AlTi$_{3}$C$_{2}$ MAX phase
functional: HSE06 + SOC
intrinsic thermopower at 300 K: 8 μV K⁻¹
intrinsic thermopower at 600 K: 10 μV K⁻¹
intrinsic thermopower at 900 K: 12 μV K⁻¹